compound	symmetry	theory	result
AlPdNiIn	F4̄3m	LAK	volume of the conventional unit cell (Z = 4) 249.3 Å³; volume per atom 15.58 Å³
Ti₃Al	P6₃/mmc	EAM (force field)	volume of the unit cell 137.6 Å³; number of atoms in the cell 8
YAlSe₃	R3c	PBE	unit cell volume (hexagonal axes) 741.0 Å³; number of formula units Z 6
Rh₃InGaS₂	R3̄m	r2SCAN	unit-cell volume (hexagonal axes) 355.5 Å³; number of atoms in the cell 21
n = 2 Ruddlesden–Popper Sr₃Ti₂O₇	-	r2SCAN+U	volume of the unit cell 310.6 Å³; number of atoms in the cell 24
RbScOSe	Pmm2	PBEsol	unit cell volume 104.6 Å³; number of formula units Z 1
Pd₅BH₄	C2/m	r2SCAN	conventional cell volume (20 atoms) 196.0 Å³; volume per atom 9.800 Å³
ZrBeGe	P6₃/mmc	r2SCAN	conventional cell volume 90.84 Å³; number of formula units Z 2
SrCaRh	Pmma	r2SCAN	cell volume V (18 atoms) 514.4 Å³
θ-CuAl₂	-	PBEsol	unit-cell volume 173.4 Å³; number of atoms in the cell 12; volume per atom 14.45 Å³
HfGeSi2O8	I-4m2	SevenNet-l3i5+D3(BJ) (machine-learned potential)	unit cell volume 245.5 Å³; number of atoms in the cell 24; volume per atom 10.23 Å³
(NH₄)₃CuAl₄(NH₃)F₁₆	P1	r2SCAN+rVV10	cell volume 333.2 Å³; number of atoms in the cell 40; volume per atom 8.330 Å³